According to r2SCAN, AgCeGe [P6₃mc] (at 300 K) has a cutoff frequency for 50% of the phonon heat transport of 41 cm-1 and a cutoff frequency for 90% of the phonon heat transport of 101 cm-1.

According to r²SCAN+rVV10, CsFe2S3 [Cmcm] (at 600 K) has a cutoff frequency for 50% of the phonon heat transport of 49 cm-1 and a cutoff frequency for 90% of the phonon heat transport of 179 cm-1.

At the r2SCAN level, Sn₃P₄O₁₄ [P2₁/c] (at 300 K) shows a cutoff frequency for 50% of the phonon heat transport of 33 cm-1 and a cutoff frequency for 90% of the phonon heat transport of 133 cm-1.

At the r2SCAN level, RuYCaSrO₆ [Pc] (at 600 K) shows a cutoff frequency for 50% of the phonon heat transport of 58 cm-1 and a cutoff frequency for 90% of the phonon heat transport of 188 cm-1.

According to r2SCAN, cubanite (CuFe2S3) [Pnma] (at 300 K) has a cutoff frequency for 50% of the phonon heat transport of 39 cm-1 and a cutoff frequency for 90% of the phonon heat transport of 76 cm-1.

According to r2SCAN, BeCdS₂ [Pna2₁] (at 300 K) has a cutoff frequency for 50% of the phonon heat transport of 38 cm-1 and a cutoff frequency for 90% of the phonon heat transport of 72 cm-1.

According to r2SCAN, Pa₃Cs₄O₁₀ [I4/mmm] (at 600 K) has a cutoff frequency for 50% of the phonon heat transport of 62 cm-1 and a cutoff frequency for 90% of the phonon heat transport of 297 cm-1.

At the r2SCAN level, CdGeAsP [Cc] (at 300 K) shows a cutoff frequency for 50% of the phonon heat transport of 33 cm-1 and a cutoff frequency for 90% of the phonon heat transport of 85 cm-1.

According to r2SCAN, B₁₃C₂ [R3̄m] (at 600 K) has a cutoff frequency for 50% of the phonon heat transport of 177 cm-1 and a cutoff frequency for 90% of the phonon heat transport of 436 cm-1.

According to r2SCAN, KBa3NbO6 [R-3c] (at 300 K) has a cutoff frequency for 50% of the phonon heat transport of 44 cm-1 and a cutoff frequency for 90% of the phonon heat transport of 160 cm-1.

At the r²SCAN+rVV10 level, cubic Rb₂S (at 300 K) shows a cutoff frequency for 50% of the phonon heat transport of 41 cm-1 and a cutoff frequency for 90% of the phonon heat transport of 72 cm-1.

At the r2SCAN level, Mo₉Se₁₁ [P6₃/m] (at 300 K) shows a cutoff frequency for 50% of the phonon heat transport of 26 cm-1 and a cutoff frequency for 90% of the phonon heat transport of 47 cm-1.

According to r2SCAN, yavapaiite-type BaGeP₂O₈ (at 600 K) has a cutoff frequency for 50% of the phonon heat transport of 102 cm-1 and a cutoff frequency for 90% of the phonon heat transport of 430 cm-1.

According to r²SCAN+rVV10, GaZn₂CuTe₄ [I4̄2m] (at 600 K) has a cutoff frequency for 50% of the phonon heat transport of 33 cm-1 and a cutoff frequency for 90% of the phonon heat transport of 75 cm-1.

According to r2SCAN, ZrBa₄O₆ [R3̄c] (at 600 K) has a cutoff frequency for 50% of the phonon heat transport of 46 cm-1 and a cutoff frequency for 90% of the phonon heat transport of 208 cm-1.

According to r2SCAN, CoP₂ [P2₁/c] (at 600 K) has a cutoff frequency for 50% of the phonon heat transport of 153 cm-1 and a cutoff frequency for 90% of the phonon heat transport of 264 cm-1.